Simulation summary

| crystal | space group | functional | density [g/cm³] | energy above competing phases [meV/atom] | cohesive energy [eV/atom] | expt. |
|---|---|---|---|---|---|---|
| ZnAs$_2$ | P2$_1$/c, monoclinic | r²SCAN+rVV10 | 5.19 | -73 | 2.80 | density 5.08 g/cm³ |